Calculated properties

1. Ga5Al2Sb7 (I-4m2), -1.2% uniaxial strain along [001]: HSE06 hybrid DFT computed Eg 1.01 eV
2. Gd3In5O12 (P-3m1): HSE06 hybrid DFT computed Eg 2.57 eV
3. MgCd₂P₂ (P3̄m1): r2SCAN+rVV10 computed Eg 0.72 eV
4. CrAsS (Pca21): r2SCAN meta-GGA computed Eg 1.26 eV
5. NiCuGaAl (F-43m): r2SCAN meta-GGA computed Eg 0.00 eV
6. PbTi₂O₅ (Pmmn), at 3 GPa: GLLB-SC computed Eg 3.40 eV
7. CsCaBiBr₆ (P312): GGA-PBEsol computed Eg 3.54 eV
8. Mn₃O₅F (Pmn2₁): HSE06 hybrid DFT computed Eg 0.00 eV
9. C₁₀H₂₂N₄O₈ (P1): r2SCAN+rVV10 computed Eg 3.04 eV
10. MgCdSnSe2S (Cm): MN15 computed Eg 2.26 eV
11. Sc₂NiPtC (P4/mmm): r2SCAN meta-GGA computed Eg 0.00 eV
12. hexagonal magnesium diboride, +3% uniaxial strain along [11-20], other dimensions held: GGA-PBEsol computed Eg 0.00 eV [measured: unstrained MgB2 (P6/mmm): band gap = 0 eV (a metal, no gap)]
13. MgCr3(SO4)6 (R3): r2SCAN+U computed Eg 0.08 eV
14. K₂Na₂ZnAs₂ (R3̄m): HSE06 hybrid DFT computed Eg 1.29 eV
15. K2HgSiTe4 (I-42m): HSE06 hybrid DFT computed Eg 1.40 eV
16. RbMgI₃ (rubidium magnesium iodide) (P6₃/mmc): HSE06 hybrid DFT computed Eg 3.81 eV